DFT results

Within r2SCAN + SOC, free carriers (electrons) in Cu2HgS2SiTe2 [C2] (remark: The undoped crystal's own electrons and holes change the coefficient by 10 μV/K or more up to 10¹⁸ per cm³ at 600 K and up to 10¹⁹ at 900 K, and the second set's often at heavier doping and lower temperature too. Those values hang on the gap, and on giving electrons and holes the same relaxation time. r2SCAN usually makes a gap too narrow. HSE06 gives these bands a gap of 0.96 eV) is found to have a highest power factor over relaxation time (300 K) of 4.8 ×10¹⁰ W/(m K² s), a highest power factor over relaxation time (600 K) of 16 ×10¹⁰ W/(m K² s) and a highest power factor over relaxation time (900 K) of 31 ×10¹⁰ W/(m K² s). Within HSE06 + SOC, free carriers (electrons) in huntite C4CaMg3O12 is found to have a highest power factor over relaxation time (300 K) of 8.8 ×10¹⁰ W/(m K² s), a highest power factor over relaxation time (600 K) of 18 ×10¹⁰ W/(m K² s) and a highest power factor over relaxation time (900 K) of 25 ×10¹⁰ W/(m K² s). Within r2SCAN + SOC, holes in TlCuHfSe3 [Cmcm] (remark: The undoped crystal's own electrons and holes change the coefficient by 10 μV/K or more up to 10¹⁸ per cm³ at 600 K and up to 10¹⁹ at 900 K, and the second set's often at heavier doping and lower temperature too. Those values hang on the gap, and on giving electrons and holes the same relaxation time. r2SCAN usually makes a gap too narrow. HSE06 gives these bands a gap of 1.19 eV) is found to have a highest power factor over relaxation time (300 K) of 7.8 ×10¹⁰ W/(m K² s), a highest power factor over relaxation time (600 K) of 15 ×10¹⁰ W/(m K² s) and a highest power factor over relaxation time (900 K) of 21 ×10¹⁰ W/(m K² s). Free carriers (electrons) in O8Sn3Zn2 [C2/m] was studied in HSE06 + SOC, where its highest power factor over relaxation time (300 K) equals 2.1 ×10¹⁰ W/(m K² s), its highest power factor over relaxation time (600 K) equals 5.9 ×10¹⁰ W/(m K² s) and its highest power factor over relaxation time (900 K) equals 11 ×10¹⁰ W/(m K² s). Hole transport in F2KO2P [Pnma] was studied in r2SCAN + SOC (remark: The holes are so heavy that they may hop rather than move in bands, which the calculation assumes), where its highest power factor over relaxation time (300 K) equals 9.2 ×10¹⁰ W/(m K² s), its highest power factor over relaxation time (600 K) equals 8.8 ×10¹⁰ W/(m K² s) and its highest power factor over relaxation time (900 K) equals 7.1 ×10¹⁰ W/(m K² s). Within r2SCAN + SOC, free carriers (electrons) in Ag2GeHgSSe3 [Cm] (remark: The undoped crystal's own electrons and holes change the coefficient by 10 μV/K or more up to 10¹⁸ per cm³ at 600 K and up to 10¹⁹ at 900 K, and the second set's often at heavier doping and lower temperature too. Those values hang on the gap, and on giving electrons and holes the same relaxation time. r2SCAN usually makes a gap too narrow. HSE06 gives these bands a gap of 0.82 eV) is found to have a highest power factor over relaxation time (300 K) of 1.2 ×10¹⁰ W/(m K² s), a highest power factor over relaxation time (600 K) of 4.7 ×10¹⁰ W/(m K² s) and a highest power factor over relaxation time (900 K) of 14 ×10¹⁰ W/(m K² s). Within HSE06 + SOC, free carriers (electrons) in AlO4P [P6_222] is found to have a highest power factor over relaxation time (300 K) of 3.0 ×10¹⁰ W/(m K² s) and a highest power factor over relaxation time (900 K) of 17 ×10¹⁰ W/(m K² s). Free carriers (electrons) in ordered Ge0.125Si0.875 [P-43m] was studied in r2SCAN + SOC (remark: The undoped crystal's own electrons and holes change the coefficient by 10 μV/K or more up to 10¹⁸ per cm³ at 600 K and up to 10¹⁹ at 900 K, and the second set's often at heavier doping and lower temperature too. Those values, of which some even have their sign reversed, hang on the gap, and on giving electrons and holes the same relaxation time. r2SCAN usually makes a gap too narrow. HSE06 gives these bands a gap of 0.94 eV), where its highest power factor over relaxation time (with a coefficient of at least 100 microvolt per K, 300 K) equals 5.4 ×10¹⁰ W/(m K² s) and its highest power factor over relaxation time (with a coefficient of at least 100 microvolt per K, 600 K) equals 26 ×10¹⁰ W/(m K² s). Within HSE06 + SOC, holes in Ba2MgSbAs [Cmc21] is found to have a highest power factor over relaxation time (300 K) of 5.2 ×10¹⁰ W/(m K² s), a highest power factor over relaxation time (600 K) of 14 ×10¹⁰ W/(m K² s) and a highest power factor over relaxation time (900 K) of 22 ×10¹⁰ W/(m K² s). Hole transport in valentinite (O3Sb2) was studied in HSE06 + SOC, where its highest power factor over relaxation time (300 K) equals 4.2 ×10¹⁰ W/(m K² s), its highest power factor over relaxation time (600 K) equals 14 ×10¹⁰ W/(m K² s) and its highest power factor over relaxation time (900 K) equals 25 ×10¹⁰ W/(m K² s). Within r2SCAN + SOC, free carriers (electrons) in HoP5 [P2_1/m] (remark: The undoped crystal's own electrons and holes change the coefficient by 10 μV/K or more up to 10¹⁹ per cm³ at 600 K and up to 10¹⁹ at 900 K, and the second set's often at heavier doping and lower temperature too. Those values hang on the gap, and on giving electrons and holes the same relaxation time. r2SCAN usually makes a gap too narrow. In the DFT code and without spin-orbit coupling, HSE06 gives these bands a gap of 0.67 eV) is found to have a highest power factor over relaxation time (with a coefficient of at least 100 microvolt per K, 600 K) of 11 ×10¹⁰ W/(m K² s). Within HSE06 + SOC, electrons in La3AgSnS7 [P63] is found to have a highest power factor over relaxation time (with a coefficient of at least 100 microvolt per K, 300 K) of 9.8 ×10¹⁰ W/(m K² s). Within r2SCAN + SOC, free carriers (electrons) in BeCu2S4Si [I-42m] is found to have a highest power factor over relaxation time (with a coefficient of at least 100 microvolt per K, 300 K) of 14 ×10¹⁰ W/(m K² s). Free carriers (electrons) in ordered Ba0.5Sr1.5Sn [Pmc2_1] was studied in HSE06 + SOC, where its highest power factor over relaxation time (300 K) equals 5.2 ×10¹⁰ W/(m K² s), its highest power factor over relaxation time (600 K) equals 16 ×10¹⁰ W/(m K² s) and its highest power factor over relaxation time (900 K) equals 27 ×10¹⁰ W/(m K² s). Within r2SCAN + SOC, holes in ZrCuGeAs [P4/nmm] (remark: The undoped crystal's own electrons and holes change the coefficient by 10 μV/K or more up to 10²¹ per cm³ at 300 K, up to 10²¹ at 600 K and up to 10²¹ at 900 K, and the second set's often at heavier doping and lower temperature too. Those values, of which some even have their sign reversed, hang on the overlap, and on giving electrons and holes the same relaxation time. r2SCAN can close a real gap) is found to have a highest power factor over relaxation time (900 K) of 1.3 ×10¹⁰ W/(m K² s). Within HSE06 + SOC, hole transport in BFN2Sr2 [Pnma] is found to have a highest power factor over relaxation time (300 K) of 5.0 ×10¹⁰ W/(m K² s), a highest power factor over relaxation time (600 K) of 11 ×10¹⁰ W/(m K² s) and a highest power factor over relaxation time (900 K) of 15 ×10¹⁰ W/(m K² s).